DFT-PBE predicts that cubic Zr8C7N [No. 225] has a volume of the unit cell (64 atoms) of 829.3 Å³ and a volume per atom of 12.96 Å³.
GFN1-xTB (tight binding) predicts that SiGe [Cm] has a volume of the unit cell (12 atoms) of 277.1 Å³.
HISS predicts that NiGe2 [Fm-3m] has a volume of the unit cell (Z = 4) of 179.6 Å³ and a volume per atom of 14.97 Å³.
DFT-r2SCAN predicts that hexagonal MgNbN2 [No. 194] has a volume of the unit cell of 82.96 Å³ and a number of formula units Z of 2.
Stillinger-Weber (force field) predicts that orthorhombic CdHgSSe [No. 25] has a volume of the unit cell (4 atoms) of 105.6 Å³.
rev-vdW-DF2 gives triclinic GeAs4Te7 [No. 2] a volume of the unit cell of 348.7 Å³ and a number of atoms in the cell of 12.
DFT-PBEsol predicts that monoclinic LiAs3O8 [No. 12] has a volume of the unit cell of 287.4 Å³ and a number of formula units Z of 2.
DFT-r2SCAN predicts that monoclinic KCuV2O6 [No. 15] has a volume of the unit cell of 552.4 Å³ and a number of atoms in the cell of 40.
HSEsol predicts that CaAg8Mg15Ga8Te32 [I-4] has a volume of the unit cell of 4056 Å³ and a number of atoms in the cell of 128.
DFT-r2SCAN gives tetragonal SrLa2Te2F4 [No. 139] a volume of the unit cell (18 atoms) of 382.0 Å³.
DFT-r2SCAN gives rhombohedral Zr2VCu3 [No. 166] a volume of the unit cell (hexagonal axes) of 282.0 Å³ and a number of atoms in the cell of 18.
DFT-r2SCAN predicts that rhombohedral V14OsSb [No. 166] has a volume of the unit cell (hexagonal axes) of 657.6 Å³, a number of formula units Z of 3 and a volume per atom of 13.70 Å³.
DFT-PBEsol predicts that hexagonal titanium dicarbide [No. 191] has a volume of the unit cell of 23.06 Å³ and a number of atoms in the cell of 3.
DFT-r2SCAN predicts that orthorhombic Ti2VPt [No. 40] has a volume of the unit cell of 242.7 Å³ and a number of atoms in the cell of 16.
DFT-PBEsol predicts that orthorhombic Fe3Pt [No. 71] has a volume of the unit cell (8 atoms) of 99.30 Å³.
rev-vdW-DF2 predicts that trigonal Ge2Te3 [No. 162] has a volume of the unit cell of 295.0 Å³ and a number of formula units Z of 2.
DFT-r2SCAN predicts that orthorhombic lead dibromide has a volume of the unit cell of 378.7 Å³, a number of formula units Z of 4 and a volume per atom of 31.56 Å³.
r2SCAN+rVV10 predicts that CrB-type vanadium monoboride has a volume of the unit cell (8 atoms) of 71.70 Å³.
DFT-r2SCAN predicts that Y2In3N5 [Cmc21] has a volume of the unit cell (Z = 4) of 660.0 Å³.
BEEF-vdW predicts that tetragonal CuScS2 [No. 122] has a volume of the unit cell of 346.5 Å³, a number of atoms in the cell of 16 and a volume per atom of 21.65 Å³.
rev-vdW-DF2 predicts that GeSbS [C2/m] has a volume of the unit cell of 308.8 Å³ and a number of formula units Z of 4.
DFT-r2SCAN predicts that tetragonal Zn5S2SeTe2 [No. 119] has a volume of the unit cell (20 atoms) of 471.8 Å³.
DFT-HSE06 predicts that orthorhombic Be2Cd3SSe4 [No. 44] has a volume of the unit cell (20 atoms) of 458.7 Å³.
DFT-PBEsol gives C15 ScAl2 [No. 227] a volume of the unit cell (Z = 8) of 426.9 Å³.